Calculated properties

- tetragonal La$_2$FeAlO$_6$ (P4/mmm): DFT (r2SCAN) (remark: another spin order may be lower) magnetic moment per formula unit 5.00 μB
- tetragonal VCoCuAl$_4$ (P4/mmm): DFT (r2SCAN) magnetic moment per formula unit 1.98 μB
- orthorhombic Na$_2$PdAs$_2$ (Cmcm): r2SCAN+rVV10 magnetic moment per formula unit 0.00 μB
- monoclinic PtTeICl (P2$_1$/m): rev-vdW-DF2 magnetic moment per formula unit 0.00 μB
- orthorhombic VAu$_2$ (Cmcm): HSE06+D3 (remark: in its own antiferromagnetic order) magnetic moment per formula unit 0.00 μB
- hexagonal ThVC$_2$ (P6$_3$/mmc): DFT (r2SCAN) magnetic moment per formula unit 0.00 μB
- trigonal AcGa$_2$H (P3m1): DFT (r2SCAN) magnetic moment per formula unit 0.00 μB
- orthorhombic CuOsF$_7$ (Imma): DFT (r2SCAN) magnetic moment per formula unit 0.00 μB
- hexagonal Mn$_3$In (P$\bar{6}$m2): DFT (r2SCAN) (remark: another spin order may be lower) magnetic moment per formula unit 9.96 μB
- orthorhombic silver(I) chromate (Ag$_2$CrO$_4$) (Pnma): DFT (r2SCAN) magnetic moment per formula unit 0.00 μB
- orthorhombic CrFePtNi (Pmm2): revTPSS magnetic moment per formula unit 0.00 μB
- tetragonal Fe$_7$CoN (I$\bar{4}$m2): DFT (r2SCAN) magnetic moment per formula unit 20.51 μB